Simulation summary

We ran DFT (r2SCAN) on LaMn₆Sn₄Ge₂ in P6/mmm, hexagonal and found that its Fermi-level DOS including spin-orbit effects is 0.64 per eV per atom.

We ran DFT (r2SCAN) on ScNb₃Sn₂C₂ in P3m1, trigonal and found that its Fermi-level DOS including spin-orbit effects is 0.40 per eV per atom.

We ran DFT (r2SCAN) on MgTiSn₄ in I4/mcm, tetragonal and found that its Fermi-level DOS including spin-orbit effects is 0.61 per eV per atom.

We ran DFT (r2SCAN) on CoAsTe in Pmn21 and found that its Fermi-level DOS including spin-orbit effects is 0.16 per eV per atom.

When NiIrSb₆ in C2/m, monoclinic is calculated with r2SCAN+rVV10, the Fermi-level DOS including spin-orbit effects is 0.39 per eV per atom.

When FeThBr in P3̄m1, trigonal is calculated with r2SCAN+rVV10, the Fermi-level DOS including spin-orbit effects is 0.37 per eV per atom.

When HfNiAl₂ in P4/mmm, tetragonal is calculated with DFT (r2SCAN), the Fermi-level DOS including spin-orbit effects is 0.38 per eV per atom and the SOC-corrected cohesive energy is 4.99 eV per atom.

We ran r2SCAN+rVV10 on KPu3Br8 in Pm-3m and found that its Fermi-level DOS including spin-orbit effects is 1.12 per eV per atom.

When GaNpO in Pmmn, orthorhombic is calculated with DFT (r2SCAN), the Fermi-level DOS including spin-orbit effects is 0.54 per eV per atom.

We ran DFT (r2SCAN) on C1b MnAuSn and found that its Fermi-level DOS including spin-orbit effects is 0.28 per eV per atom.

We ran r2SCAN+rVV10 on NiPtF₂ in R3̄m, rhombohedral and found that its Fermi-level DOS including spin-orbit effects is 0.29 per eV per atom and its SOC-corrected cohesive energy is 4.23 eV per atom.

We ran DFT (r2SCAN) on IrPdIn₂ in P4/mmm, tetragonal and found that its Fermi-level DOS including spin-orbit effects is 0.40 per eV per atom.